[DFT-r2SCAN] AgLi₂NbS₄ (Pmn2₁): calculated energy band gap = 2.2 eV
[HISS] scheelite CaO₄W, shear strain of +3.38% between the [110] and [001] directions: calculated energy band gap = 6.7 eV